Computed values

Compound & Symmetry & Functional & Remark & Result \\
\hline
monoclinic CrLaO4 & P21/c & r2SCAN+U & - & rms displacement along one axis at 298 K (La) 0.080 Å; rms displacement along one axis at 298 K (Cr) 0.075 Å; rms displacement along one axis at 298 K (O) 0.104 Å \\
CaMgGeO4 & Pnma & r2SCAN & - & density 3.73 g/cm³; energy above competing phases 0 meV/atom; cohesive energy 5.40 eV/atom \\
P$_{23}$Zr$_{77}$ amorphous alloy & - & r2SCAN & a learned potential made the glass & density 6.24 g/cm³ \\
AuI & C2/m, monoclinic & TASK & - & computed smallest direct gap 1.812 eV \\